First-principles data

We ran r²SCAN-L on calcium copper antimonide (CaCuSb) [F-43m, #216] and found that its conventional cell volume is 276.2 Å³, its number of atoms in the cell is 12 and its volume per atom is 23.02 Å³.
When LuSnSbO6 [P312, #149] is calculated with r2SCAN meta-GGA, the unit cell volume (9 atoms) is 114.4 Å³.
We ran optB88-vdW on Y2ScPt6Pd3 intermetallic [C2/m, #12] and found that its volume of the unit cell (24 atoms) is 409.7 Å³ and its volume per atom is 17.07 Å³.
We ran PET-OMat-S (machine-learned potential) on Sc3Ni2Ga [P4/mmm] and found that its conventional cell volume (Z = 1) is 101.5 Å³.
We ran PET-OMat (a learned potential that was trained on PBE), at its own relaxed structure and not DFT's on BeSO4 [I-4] and found that its cell volume (Z = 2) is 147.7 Å³ and its volume per atom is 12.31 Å³.
When γ-MoC [P-6m2, #187] is calculated with r2SCAN meta-GGA, the unit cell volume is 20.75 Å³ and the number of atoms in the cell is 2.
We ran r²SCAN+rVV10 on YNiCu4 intermetallic [P-6m2, #187] and found that its volume of the conventional unit cell is 84.12 Å³ and its number of formula units Z is 1.
When FrICl2 [R-3m, #166] is calculated with DFT (PBEsol), the cell volume (hexagonal axes) is 425.5 Å³ and the number of formula units Z is 3.